Li₃Zr₄Pt₄In₃Sn (space group R3m, rhombohedral)
functional: r²SCAN+rVV10
energy of formation: -0.91 eV per atom

Nb₃Si(100) (P4₂/n)/SrO(100) (Fm3̄m) junction
functional: r²SCAN+rVV10
remark: this method failed a lab check: work of separation
work of separation: 1.73 J/m²